formula & symmetry & functional & result \\
\hline
2H graphite (carbon) & - & rVV10 & unit cell volume (4 atoms) 35.59 Å³ \\
Hf3Ba4PoO12 & P4/mbm, tetragonal & HSE06 & unit cell volume (40 atoms) 602.8 Å³ \\
CdNi3H & Pm-3m, cubic & r2SCAN & unit cell volume 51.60 Å³; number of atoms in the cell 5; volume per atom 10.32 Å³ \\
Al2CoSi2 & C2/m, monoclinic & PET-OMat-S (machine-learned potential) & unit-cell volume 285.0 Å³; number of atoms in the cell 20 \\
fluorite-type LaH2 & Fm-3m & PET-MAD-S 1.6 (machine-learned potential) & volume of the conventional unit cell (12 atoms) 182.6 Å³ \\
MgRhAgGa & F-43m & HSE12s & conventional cell volume (16 atoms) 244.5 Å³; volume per atom 15.28 Å³ \\
Cr8Sr5RbP8 & Cm, monoclinic & r²SCAN+rVV10 & unit cell volume 978.6 Å³; number of atoms in the cell 44 \\
Cr3V3Ge2 & R32, rhombohedral & MACE-MPA-0 (machine-learned potential) & cell volume V (hexagonal axes) 303.7 Å³; number of formula units Z 3 \\
HfAg3NaS4 & P-42m, tetragonal & PBEsol & unit cell volume (Z = 1) 213.4 Å³; volume per atom 23.71 Å³ \\
In2AgTe3I & Cm, monoclinic & MACE-MPA-0 (machine-learned potential) & cell volume 538.5 Å³; number of atoms in the cell 14; volume per atom 38.46 Å³ \\
CuTi2Sb3 & P-4m2, tetragonal & r2SCAN & cell volume V 118.5 Å³; number of formula units Z 1 \\
sodium indate (NaInO2) & R-3m, rhombohedral & CHGNet 0.3.0 (machine-learned potential) & cell volume V (hexagonal axes) 154.5 Å³; number of atoms in the cell 12; volume per atom 12.88 Å³ \\
C15 CaPd2 & Fd-3m & r2SCAN & cell volume (24 atoms) 453.0 Å³; volume per atom 18.87 Å³ \\
Cu2PdTe6 & P-31m, trigonal & r2SCAN & cell volume (Z = 1) 216.5 Å³ \\
argutite (germanium oxide) & - & PBEsol & unit-cell volume 56.44 Å³; number of atoms in the cell 6 \\
ZnGdSi & P-6m2, hexagonal & HSE06 & conventional cell volume (Z = 1) 60.85 Å³ \\